| Compound | Symmetry | Functional | Result |
|---|---|---|---|
| Ta2Te (tantalum telluride) | #129 | r²SCAN | superconducting gap 2.0 meV; gap spread 42 %; London penetration depth 130 nm; coherence length 9.1 nm; Sommerfeld coefficient with phonon enhancement 16 mJ/(K² mol of formula units); states of both spins at Fermi level 0.99 per eV per atom |
| La-Pd-Tl compound LaPdTl | #189 | PBEsol+SOC | superconducting gap 0.16 meV; gap spread 19 %; London penetration depth 86 nm; coherence length 250 nm; Sommerfeld coefficient with phonon enhancement 8.7 mJ/(K² mol of formula units); states of both spins at Fermi level 0.79 per eV per atom |
| LaRu2B2 | Fddd | r²SCAN | superconducting gap 0.047 meV; London penetration depth 85 nm; coherence length 1100 nm; Sommerfeld coefficient with phonon enhancement 6.2 mJ/(K² mol of formula units); states of both spins at Fermi level 0.38 per eV per atom; plasma energy 2.8 eV |
| Ca-Au compound CaAu5 | #216 | PBEsol+SOC | superconducting gap 0.019 meV; London penetration depth 55 nm; coherence length 5500 nm; Sommerfeld coefficient with phonon enhancement 5.5 mJ/(K² mol of formula units); states of both spins at Fermi level 0.27 per eV per atom; plasma energy 4.3 eV |
| Y4Ag3Al | P4/mmm | r²SCAN | superconducting gap 0.069 meV; London penetration depth 64 nm; coherence length 900 nm; Sommerfeld coefficient with phonon enhancement 18 mJ/(K² mol of formula units); states of both spins at Fermi level 0.66 per eV per atom; plasma energy 3.7 eV |
| HfTi3N4 (hafnium titanium nitride) | #65 | PBEsol+SOC | superconducting gap 1.4 meV; gap spread 41 %; London penetration depth 36 nm; coherence length 60 nm; Sommerfeld coefficient with phonon enhancement 13 mJ/(K² mol of formula units); states of both spins at Fermi level 0.40 per eV per atom |
| SrIrGa6 | P4/mmm | PBEsol+SOC | superconducting gap 0.14 meV; London penetration depth 49 nm; coherence length 720 nm; Sommerfeld coefficient with phonon enhancement 9.6 mJ/(K² mol of formula units); states of both spins at Fermi level 0.34 per eV per atom; plasma energy 5.0 eV |
| Sc6SiS5 | #12 | r²SCAN | superconducting gap 0.053 meV; London penetration depth 50 nm; coherence length 1600 nm; Sommerfeld coefficient with phonon enhancement 18 mJ/(K² mol of formula units); states of both spins at Fermi level 0.45 per eV per atom; plasma energy 4.6 eV |
| La3In4Ge (lanthanum indium germanide) | #140 | r²SCAN | superconducting gap 0.42 meV; gap spread 56 %; London penetration depth 120 nm; coherence length 80 nm; Sommerfeld coefficient with phonon enhancement 24 mJ/(K² mol of formula units); states of both spins at Fermi level 0.73 per eV per atom |
| Zr8N5 (zirconium nitride) | #115 | r²SCAN | superconducting gap 0.064 meV; London penetration depth 74 nm; coherence length 970 nm; Sommerfeld coefficient with phonon enhancement 15 mJ/(K² mol of formula units); states of both spins at Fermi level 0.34 per eV per atom; plasma energy 3.2 eV |
| ThP | Fm-3m | r²SCAN | superconducting gap 0.020 meV; London penetration depth 41 nm; coherence length 5200 nm; Sommerfeld coefficient with phonon enhancement 4.4 mJ/(K² mol of formula units); states of both spins at Fermi level 0.68 per eV per atom; plasma energy 5.7 eV |
| Sr3Ir4Sn4 | I-43m | r²SCAN | superconducting gap 0.38 meV; gap spread 23 %; London penetration depth 120 nm; coherence length 73 nm; Sommerfeld coefficient with phonon enhancement 38 mJ/(K² mol of formula units); states of both spins at Fermi level 0.90 per eV per atom |